First-principles data

CHGNet 0.3.0 (machine-learned potential) predicts that Mg3CuO4 [Pm-3m] has a unit cell volume of 76.71 Å³, a number of atoms in the cell of 8 and a volume per atom of 9.589 Å³.

r2SCAN+U predicts that TlV15F48 [P-1] has a unit cell volume (Z = 1) of 809.0 Å³ and a volume per atom of 12.64 Å³.

r²SCAN gives Sn3Si3Bi [P3] a unit cell volume (Z = 10) of 2051 Å³ and a volume per atom of 29.30 Å³.

r²SCAN gives HfTi2Ru [Immm] a unit cell volume (Z = 2) of 135.8 Å³.

r2SCAN+rVV10 gives CaSnSe2 [P4/mmm] a unit cell volume of 105.6 Å³ and a number of formula units Z of 1.

r²SCAN predicts that Ti2Ta14WSi4B18 [Cmmm] has a unit cell volume (78 atoms) of 860.3 Å³ and a volume per atom of 11.03 Å³.

LDA gives CsAgF3 [I4/mcm] (remark: doubtful) a unit cell volume of 322.8 Å³ and a number of atoms in the cell of 20.

r²SCAN gives PtGaSe [Pca21] a unit cell volume of 226.3 Å³ and a number of formula units Z of 4.

r²SCAN gives Y2V2O7 [C2/m] a unit cell volume (22 atoms) of 316.6 Å³.

SevenNet-l3i5 (machine-learned potential) gives n = 2 Ruddlesden–Popper Sr3Ti2O7 a unit cell volume (Z = 2) of 318.4 Å³.

HSE06 predicts that Nb4Li3 [P6/mmm] has a unit cell volume (Z = 1) of 116.7 Å³.

PBEsol gives Gd4Pd3PtBi4 [P-43m] a unit cell volume of 296.9 Å³ and a number of atoms in the cell of 12.